Computed values

When TlCr3O8 (P-3) is calculated with r2SCAN+U shifted to the HSE06 gap, the absorption threshold for vertical transitions at α = 1 μm⁻¹ is 3.17 eV, the computed absorption onset energy minus bandgap is 0.12 eV, the absorption threshold for vertical transitions at α = 10 μm⁻¹ is 3.23 eV, the direct-transition absorption coefficient α(589 nm) is 0.00 per μm and the maximum theoretical PV efficiency for a 0.5-micrometer-thick absorber (direct absorption only) is 2.9 %. When Sc2O2S (Fddd) is calculated with r2SCAN shifted to the HSE06 gap, the absorption threshold for vertical transitions at α = 1 μm⁻¹ is 4.17 eV, the computed absorption onset energy minus bandgap is 0.44 eV, the absorption threshold for vertical transitions at α = 10 μm⁻¹ is 4.35 eV, the direct-transition absorption coefficient α(589 nm) is 0.00 per μm and the maximum theoretical PV efficiency for a 0.5-micrometer-thick absorber (direct absorption only) is 0.0 %. We ran r2SCAN shifted to the HSE06 gap on Rb3Ag(SeO4)2 (P-3m1) and found that its absorption threshold for vertical transitions at α = 1 μm⁻¹ is 4.82 eV, its computed absorption onset energy minus bandgap is 0.57 eV, its absorption threshold for vertical transitions at α = 10 μm⁻¹ is 5.92 eV, its direct-transition absorption coefficient α(589 nm) is 0.00 per μm and its maximum theoretical PV efficiency for a 0.5-micrometer-thick absorber (direct absorption only) is 0.0 %. We ran r2SCAN+U shifted to the HSE06 gap on Rb2NaU2O7 (Cmcm) and found that its absorption threshold for vertical transitions at α = 1 μm⁻¹ is 4.33 eV, its computed absorption onset energy minus bandgap is 1.57 eV, its absorption threshold for vertical transitions at α = 10 μm⁻¹ is 4.71 eV, its direct-transition absorption coefficient α(589 nm) is 0.00 per μm and its maximum theoretical PV efficiency for a 0.5-micrometer-thick absorber (direct absorption only) is 0.6 %. When NaLuMo2O8 (I-4) is calculated with r2SCAN shifted to the HSE06 gap, the absorption threshold for vertical transitions at α = 1 μm⁻¹ is 4.63 eV, the computed absorption onset energy minus bandgap is 0.12 eV, the absorption threshold for vertical transitions at α = 10 μm⁻¹ is 5.09 eV, the direct-transition absorption coefficient α(589 nm) is 0.00 per μm and the maximum theoretical PV efficiency for a 0.5-micrometer-thick absorber (direct absorption only) is 0.0 %. When BaV2O6 (P-31m) is calculated with r2SCAN shifted to the HSE06 gap, the absorption threshold for vertical transitions at α = 1 μm⁻¹ is 3.12 eV, the computed absorption onset energy minus bandgap is 0.27 eV, the absorption threshold for vertical transitions at α = 10 μm⁻¹ is 3.78 eV, the direct-transition absorption coefficient α(589 nm) is 0.00 per μm and the maximum theoretical PV efficiency for a 0.5-micrometer-thick absorber (direct absorption only) is 2.9 %. When Cs3HoTm2Se6 (C2/m) is calculated with r2SCAN+rVV10 shifted to the HSE06 gap (remark: 4f levels left out), the absorption threshold for vertical transitions at α = 1 μm⁻¹ is 3.39 eV, the computed absorption onset energy minus bandgap is 0.82 eV, the absorption threshold for vertical transitions at α = 10 μm⁻¹ is 3.48 eV, the direct-transition absorption coefficient α(589 nm) is 0.00 per μm and the maximum theoretical PV efficiency for a 0.5-micrometer-thick absorber (direct absorption only) is 1.3 %. When Tl2SrThCl8 (Pmmm) is calculated with r2SCAN+rVV10 shifted to the HSE06 gap, the absorption threshold for vertical transitions at α = 1 μm⁻¹ is 4.48 eV, the computed absorption onset energy minus bandgap is 0.19 eV, the absorption threshold for vertical transitions at α = 10 μm⁻¹ is 5.12 eV, the direct-transition absorption coefficient α(589 nm) is 0.00 per μm and the maximum theoretical PV efficiency for a 0.5-micrometer-thick absorber (direct absorption only) is 0.0 %. We ran r2SCAN+rVV10 shifted to the HSE06 gap on C2H5N9O (P21/c) and found that its absorption threshold for vertical transitions at α = 1 μm⁻¹ is 5.20 eV, its computed absorption onset energy minus bandgap is 0.04 eV, its absorption threshold for vertical transitions at α = 10 μm⁻¹ is 5.23 eV, its direct-transition absorption coefficient α(589 nm) is 0.00 per μm and its maximum theoretical PV efficiency for a 0.5-micrometer-thick absorber (direct absorption only) is 0.0 %. We ran r2SCAN+U shifted to the HSE06 gap on RbFeInF6 (C2) and found that its absorption threshold for vertical transitions at α = 1 μm⁻¹ is 6.02 eV, its computed absorption onset energy minus bandgap is 3.23 eV, its absorption threshold for vertical transitions at α = 10 μm⁻¹ is 7.57 eV, its direct-transition absorption coefficient α(589 nm) is 0.00 per μm and its maximum theoretical PV efficiency for a 0.5-micrometer-thick absorber (direct absorption only) is 0.3 %. We ran r2SCAN shifted to the HSE06 gap on Na2CaZrO4 (P2/m) and found that its absorption threshold for vertical transitions at α = 1 μm⁻¹ is 5.89 eV, its computed absorption onset energy minus bandgap is 0.79 eV, its absorption threshold for vertical transitions at α = 10 μm⁻¹ is 6.20 eV, its direct-transition absorption coefficient α(589 nm) is 0.00 per μm and its maximum theoretical PV efficiency for a 0.5-micrometer-thick absorber (direct absorption only) is 0.0 %. We ran r2SCAN shifted to the HSE06 gap on SbAsO4 (C2/c) and found that its absorption threshold for vertical transitions at α = 1 μm⁻¹ is 4.24 eV, its computed absorption onset energy minus bandgap is 0.27 eV, its absorption threshold for vertical transitions at α = 10 μm⁻¹ is 4.79 eV, its direct-transition absorption coefficient α(589 nm) is 0.00 per μm and its maximum theoretical PV efficiency for a 0.5-micrometer-thick absorber (direct absorption only) is 0.0 %. When Ba2GeSe2S2 (P21/m) is calculated with r2SCAN+rVV10 shifted to the HSE06 gap, the absorption threshold for vertical transitions at α = 1 μm⁻¹ is 3.13 eV, the computed absorption onset energy minus bandgap is 0.25 eV, the absorption threshold for vertical transitions at α = 10 μm⁻¹ is 3.75 eV, the direct-transition absorption coefficient α(589 nm) is 0.00 per μm and the maximum theoretical PV efficiency for a 0.5-micrometer-thick absorber (direct absorption only) is 4.2 %. When FrMnF4·2H2O (C2/c) is calculated with r2SCAN+U shifted to the HSE06 gap, the absorption threshold for vertical transitions at α = 1 μm⁻¹ is 4.20 eV, the computed absorption onset energy minus bandgap is 0.07 eV, the absorption threshold for vertical transitions at α = 10 μm⁻¹ is 6.71 eV, the direct-transition absorption coefficient α(589 nm) is 0.00 per μm and the maximum theoretical PV efficiency for a 0.5-micrometer-thick absorber (direct absorption only) is 0.0 %. When C6H6BBrO2 (P-1) is calculated with r2SCAN+rVV10 shifted to the HSE06 gap, the absorption threshold for vertical transitions at α = 1 μm⁻¹ is 4.62 eV, the computed absorption onset energy minus bandgap is 0.04 eV, the absorption threshold for vertical transitions at α = 10 μm⁻¹ is 4.71 eV, the direct-transition absorption coefficient α(589 nm) is 0.00 per μm and the maximum theoretical PV efficiency for a 0.5-micrometer-thick absorber (direct absorption only) is 0.0 %. We ran r2SCAN shifted to the HSE06 gap on K3CeNp2O9 (Cm) and found that its absorption threshold for vertical transitions at α = 1 μm⁻¹ is 3.06 eV, its computed absorption onset energy minus bandgap is 0.31 eV, its absorption threshold for vertical transitions at α = 10 μm⁻¹ is 3.15 eV, its direct-transition absorption coefficient α(589 nm) is 0.00 per μm and its maximum theoretical PV efficiency for a 0.5-micrometer-thick absorber (direct absorption only) is 3.6 %. We ran r2SCAN shifted to the HSE06 gap on YBi2TaO7 (Imma) and found that its absorption threshold for vertical transitions at α = 1 μm⁻¹ is 3.66 eV, its computed absorption onset energy minus bandgap is 0.29 eV, its absorption threshold for vertical transitions at α = 10 μm⁻¹ is 4.18 eV, its direct-transition absorption coefficient α(589 nm) is 0.00 per μm and its maximum theoretical PV efficiency for a 0.5-micrometer-thick absorber (direct absorption only) is 0.8 %. We ran r2SCAN+rVV10 shifted to the HSE06 gap on C12H5Cl2N5O7 (P-1) and found that its absorption threshold for vertical transitions at α = 1 μm⁻¹ is 3.09 eV, its computed absorption onset energy minus bandgap is 0.04 eV, its absorption threshold for vertical transitions at α = 10 μm⁻¹ is 3.11 eV, its direct-transition absorption coefficient α(589 nm) is 0.00 per μm and its maximum theoretical PV efficiency for a 0.5-micrometer-thick absorber (direct absorption only) is 3.5 %. We ran r2SCAN+rVV10 shifted to the HSE06 gap on K3Ag3CdBr8 (R-3m) and found that its absorption threshold for vertical transitions at α = 1 μm⁻¹ is 4.78 eV, its computed absorption onset energy minus bandgap is 1.24 eV, its absorption threshold for vertical transitions at α = 10 μm⁻¹ is 5.35 eV, its direct-transition absorption coefficient α(589 nm) is 0.00 per μm and its maximum theoretical PV efficiency for a 0.5-micrometer-thick absorber (direct absorption only) is 0.1 %. When Tl2ZnBr3Cl (P21/m) is calculated with r2SCAN shifted to the HSE06 gap+SOC, the absorption threshold for vertical transitions at α = 1 μm⁻¹ is 3.91 eV, the computed absorption onset energy minus bandgap is 0.12 eV, the absorption threshold for vertical transitions at α = 10 μm⁻¹ is 4.32 eV, the direct-transition absorption coefficient α(589 nm) is 0.00 per μm and the maximum theoretical PV efficiency for a 0.5-micrometer-thick absorber (direct absorption only) is 0.1 %. We ran r2SCAN+rVV10 shifted to the HSE06 gap on Ba2MgS2Br2 (I4/mmm) and found that its absorption threshold for vertical transitions at α = 1 μm⁻¹ is 4.52 eV, its computed absorption onset energy minus bandgap is 1.11 eV, its absorption threshold for vertical transitions at α = 10 μm⁻¹ is 4.99 eV, its direct-transition absorption coefficient α(589 nm) is 0.00 per μm and its maximum theoretical PV efficiency for a 0.5-micrometer-thick absorber (direct absorption only) is 0.0 %. When Sm3ONSe2 (C2/m) is calculated with r2SCAN shifted to the HSE06 gap (remark: 4f levels left out), the absorption threshold for vertical transitions at α = 1 μm⁻¹ is 3.14 eV, the computed absorption onset energy minus bandgap is 0.28 eV, the absorption threshold for vertical transitions at α = 10 μm⁻¹ is 3.32 eV, the direct-transition absorption coefficient α(589 nm) is 0.00 per μm and the maximum theoretical PV efficiency for a 0.5-micrometer-thick absorber (direct absorption only) is 3.7 %. When Cs2PbCu2Cl6 (C2/m) is calculated with r2SCAN+rVV10 shifted to the HSE06 gap, the absorption threshold for vertical transitions at α = 1 μm⁻¹ is 3.53 eV, the computed absorption onset energy minus bandgap is 0.27 eV, the absorption threshold for vertical transitions at α = 10 μm⁻¹ is 3.85 eV, the direct-transition absorption coefficient α(589 nm) is 0.00 per μm and the maximum theoretical PV efficiency for a 0.5-micrometer-thick absorber (direct absorption only) is 1.1 %. When AlPS4 (I-4) is calculated with r2SCAN shifted to the HSE06 gap, the absorption threshold for vertical transitions at α = 1 μm⁻¹ is 4.05 eV, the computed absorption onset energy minus bandgap is 0.55 eV, the absorption threshold for vertical transitions at α = 10 μm⁻¹ is 4.93 eV, the direct-transition absorption coefficient α(589 nm) is 0.00 per μm and the maximum theoretical PV efficiency for a 0.5-micrometer-thick absorber (direct absorption only) is 0.1 %.